[DFT-r2SCAN] sodium tantalum tungsten nitride NaTaWN4 in P21, no. 4: magnetic moment per formula unit = 0.00 μB